Computed values

crystal  symmetry  case  lab value  theory  remark  result
PtCuZn4  C2/m  -  -  PET-OMat-S (machine-learned potential)  -  lowest ω_opt(Γ) (< 0 if imaginary) 72.42 cm⁻¹
CdPH  Ama2  -  -  r²SCAN shifted to the HSE06 gap  -  theoretical excess of the optical onset over the energy gap 0.69 eV; direct absorption onset at α = 10 μm⁻¹ 2.33 eV; α_direct at λ = 589 nm 6.4 per μm; limiting efficiency of a 0.5-micrometre-thick solar cell based on the direct absorption spectrum 13.0 %
Mg₃Se₂S  Cc  -  -  r²SCAN+rVV10 and r²SCAN  -  electron Fröhlich coupling constant 0.749; conduction-band polaron binding energy 35 meV; effective mass of the electron polaron 0.26 m₀; hole Fröhlich parameter αh 2.11; hole polaron stabilization energy 100 meV; mean longitudinal optical phonon energy 46 meV
MnRh2O4  Fd-3m  -  -  r2SCAN  -  modulus of rigidity 51 GPa; Young's modulus (Y) 141 GPa
Ac₆IrO₁₂ (0001) surface  R-3  -  -  r²SCAN+rVV10  -  semilocal electron affinity χ = E_vac − EC 4.03 eV; surface ionisation energy I at the semilocal level 5.07 eV
CsSrH₂F  P4/mmm  -  -  HSE06  -  lowest ω_opt(Γ) (< 0 if imaginary) 40.73 cm⁻¹
Nb₂TaRh  P4/mmm  -  -  PBEsol  -  lowest ω_opt(Γ) (< 0 if imaginary) 116.7 cm⁻¹
BaCrF₅  C2/c  -  -  r²SCAN+U  -  minimum chromium–fluorine bond distance d_min 1.87 Å; minimum barium–fluorine bond distance d_min 2.54 Å
C₂H₈N₂  P2₁/c  -  -  r²SCAN+rVV10  -  C 2p electron count per atom (filled states) 2.9; centroid of the occupied C 2p PDOS (E_VBM = 0) -5.41 eV; H 1s electron count per atom (filled states) 0.6; centroid of the occupied H 1s PDOS (E_VBM = 0) -5.66 eV; N 2p electron count per atom (filled states) 4.1; centroid of the occupied N 2p PDOS (E_VBM = 0) -4.35 eV
CaAs  P-62m  -  -  r²SCANh  -  theoretical energy gap 0.54 eV
Cs₃V₂Cl₉  P6₃/mmc  -  -  r²SCAN+U+rVV10  -  elastic stiffness constant C11 30.9 GPa; elastic stiffness constant C12 12.4 GPa; elastic stiffness constant C13 7.5 GPa; elastic stiffness constant C33 32.9 GPa; elastic stiffness constant C44 6.4 GPa
AgC₄NH₃I  P-1  Al_{C} (site 3 of 4), site fraction 1/16  -  HSE06+D3(BJ)  -  theoretical ε(lowest unoccupied) − ε(highest occupied) 1.329 eV; M_tot per cell 1 μ_B; max. atomic spin moment ms 0.218 μ_B
Rb₂KTlCl₄  P2/m  -  -  r2SCAN  -  density 3.378 g cm⁻³; average nearest-neighbor distance ⟨dNN⟩ 3.215 Å; lattice parameter a 7.932 Å; cell parameter along the b axis 4.589 Å; lattice parameter c 7.965 Å; ∠(a, c) of the conventional cell 109.4 °
SrAl₃Ge₂  C2/m  -  -  r2SCAN  -  formation energy -0.37 eV atom⁻¹
La₂Pd₆Sb₃  P-62m  -  -  r2SCAN  -  Sb quadrupolar coupling constant CQ (absolute value) 39.2 MHz; position of the highest-frequency peak in the antimony NQR spectrum 10.5 MHz
ordered NbTe₁.₅Se₀.₅  P-6m2  -  -  r²SCAN+rVV10  -  Se 4p electron count per atom (filled states) 4.4; EF-referenced center of mass of the occupied Se 4p partial DOS -3.12 eV
CoHF₃  P2₁/c  -  -  r²SCAN+U  -  B0 50 GPa
Y₃Ag₃Ga₈ (011) surface  Immm  top layer Ga, then YAg  -  r2SCAN  -  work function 3.68 eV
glassy Si₀.₈₄Al₀.₁₆O₁.₉₂  -  -  -  r²SCAN+rVV10  a learned potential made the glass  mean Z*_Al 2.64 e; mean Z*_O -1.61 e; mean Z*_Si 3.18 e
Zr₃Zn₂Ga₄  C2/m  -  -  r2SCAN  -  mean Bader atomic volume of zirconium 15.6 Å³; mean Bader atomic volume of zinc 16.1 Å³; mean Bader atomic volume of gallium 18.9 Å³
Ca₂NiPtO₆  C2/m  -  -  r²SCAN+U  -  average QTAIM charge of Ca 1.62 e; average QTAIM charge of Ni 1.41 e; average QTAIM charge of Pt 1.90 e; average QTAIM charge of O -1.09 e
SrBi₂O₄  I4₁  -  -  r2SCAN  -  electronic dielectric constant 4.56; ionic dielectric constant 14.1; refr. index 2.14; Δn 0.001; normal-incidence reflectance below the band gap 0.131; αe 17.0 Å³ per formula unit
GdLuS3  Cmcm  -  -  r2SCAN  -  volume 22.3 Å^3/atom
Hf4ZrS8Te2  C2/m  sheet, 1 layer  -  HSE06+D3  -  cleavage energy Ecl 0.20 J/m^2
perovskite GdGaO₃ (100)/cubic MgS (100) interface  -  -  -  r²SCAN+rVV10  -  work per unit area to separate the interface into two free surfaces 0.863 J/m^2; shortest film–substrate distance 2.08 Å; interface dipole -0.255 eV
CdAl₄O₇  C2/c  -  -  DD-r²SCANH with spin-orbit coupling  -  excess of the smallest direct bandgap over the fundamental bandgap at the DD-r2SCANH level 0.00 eV
K₂La(NO₃)₅·2H₂O  Fdd2  -  -  r2SCAN  -  density of states effective mass for electrons 16 m₀; effective density of states at the conduction band edge at room temperature 1.6e+21 cm⁻³; energy offset of the second conduction band from the first 0.00 eV; mh 45 m₀; effective hole mass for density of states calculations 16 m₀; hole effective density of states (Nv) at room temperature 1.6e+21 cm⁻³
NbN/GaN (000-1) metal-semiconductor junction  -  -  -  r²SCAN with HSE06 band edges  this method failed its lab check  ΦBn 1.95 eV; ΦBp 1.20 eV
C1b MnPtSn  -  -  saturation moment per atom 1.17 μB (C1b)  revPBE  -  magnetic moment per atom 1.26 μB/atom
Ag₂ScAlTe₄  I-4  evaluated at temperature T = 300 K  -  r²SCAN+rVV10  -  phonon frequency below which 50% of the heat is carried 18 cm⁻¹; phonon frequency below which 90% of the heat is carried 77 cm⁻¹
CoB₃₁N₃₂  C2  -  -  r²SCAN+rVV10  -  maximum atomic magnetic moment μ_max 2.48 μ_B
La₃CuO₂S₃  Pnma  -  -  r2SCAN  -  average QTAIM charge of La 2.00 e; average QTAIM charge of Cu 0.45 e; average QTAIM charge of O -1.34 e; average QTAIM charge of S -1.25 e